Crystal & Functional & Shortest distance across [Å] \\
\hline
SiC(100) (F$\bar{4}$3m) on cubic LaN(100) & r2SCAN+rVV10 & 1.26 \\